Simulation summary

compound, symmetry, method, result
InRhFeTi, "F-43m, No. 216", r2SCAN, E_hull 115 meV atom⁻¹; energy of cohesion 4.67 eV/atom; DOS at the Fermi level 0.62 per eV per atom; unenhanced Sommerfeld coefficient γ 5.80 mJ/(mol K²); D_calc 8.81 g/cc
AlCo3Mn2, "Cmmm, No. 65", r2SCAN, E_hull 36 meV atom⁻¹; energy of cohesion 4.31 eV/atom; DOS at the Fermi level 0.37 per eV per atom; unenhanced Sommerfeld coefficient γ 5.22 mJ/(mol K²); D_calc 7.62 g/cc
SnLa3O, "Cmmm, No. 65", r²SCAN+rVV10, E_hull 58 meV atom⁻¹; energy of cohesion 5.47 eV/atom; DOS at the Fermi level 0.71 per eV per atom; unenhanced Sommerfeld coefficient γ 8.40 mJ/(mol K²); D_calc 7.04 g/cc; spin-orbit-corrected formation energy per atom -1.666 eV/atom
Sc2SbS, Pnma, r2SCAN, E_hull 0.0 meV atom⁻¹; energy of cohesion 5.02 eV/atom; DOS at the Fermi level 0.36 per eV per atom; unenhanced Sommerfeld coefficient γ 3.36 mJ/(mol K²); D_calc 4.58 g/cc; spin-orbit-corrected formation energy per atom -1.631 eV/atom
Ti8C3ON3, "R-3m, No. 166", r2SCAN, E_hull 75 meV atom⁻¹; energy of cohesion 6.74 eV/atom; DOS at the Fermi level 0.58 per eV per atom; unenhanced Sommerfeld coefficient γ 20.4 mJ/(mol K²); D_calc 5.11 g/cc
Ce5Mg41, I4/m, r2SCAN, E_hull 0.0 meV atom⁻¹; energy of cohesion 2.01 eV/atom; DOS at the Fermi level 0.39 per eV per atom; unenhanced Sommerfeld coefficient γ 42.3 mJ/(mol K²); D_calc 2.50 g/cc
Zr4HfN4, "I4/m, No. 87", r2SCAN, E_hull 27 meV atom⁻¹; energy of cohesion 7.11 eV/atom; DOS at the Fermi level 0.45 per eV per atom; unenhanced Sommerfeld coefficient γ 9.54 mJ/(mol K²); D_calc 8.29 g/cc; spin-orbit-corrected formation energy per atom -1.743 eV/atom
Y2Sc4Ni3C3, C2/c, r2SCAN, E_hull 98 meV atom⁻¹; energy of cohesion 5.53 eV/atom; DOS at the Fermi level 0.17 per eV per atom; unenhanced Sommerfeld coefficient γ 4.8 mJ/(mol K²); D_calc 4.98 g/cc
TiAs2Te6, "C2/m, No. 12", r²SCAN+rVV10, E_hull 71 meV atom⁻¹; energy of cohesion 3.11 eV/atom; DOS at the Fermi level 0.45 per eV per atom; unenhanced Sommerfeld coefficient γ 9.63 mJ/(mol K²); D_calc 6.33 g/cc; spin-orbit-corrected formation energy per atom -0.212 eV/atom
ordered CoSb0.75As0.25, "Pmm2, No. 25", r2SCAN, E_hull 93 meV atom⁻¹; energy of cohesion 3.71 eV/atom; DOS at the Fermi level 0.49 per eV per atom; unenhanced Sommerfeld coefficient γ 2.28 mJ/(mol K²); D_calc 8.78 g/cc; spin-orbit-corrected formation energy per atom -0.031 eV/atom
Np3FeK4O12, "Im-3m, No. 229", r2SCAN, E_hull 51 meV atom⁻¹; energy of cohesion 5.42 eV/atom; DOS at the Fermi level 0.24 per eV per atom; unenhanced Sommerfeld coefficient γ 11.2 mJ/(mol K²); D_calc 6.28 g/cc; spin-orbit-corrected formation energy per atom -2.701 eV/atom
SnMg2Ba2Si, "P4mm, No. 99", r2SCAN, E_hull 16 meV atom⁻¹; energy of cohesion 3.14 eV/atom; DOS at the Fermi level 0.09 per eV per atom; unenhanced Sommerfeld coefficient γ 1.20 mJ/(mol K²); D_calc 4.22 g/cc; spin-orbit-corrected formation energy per atom -0.573 eV/atom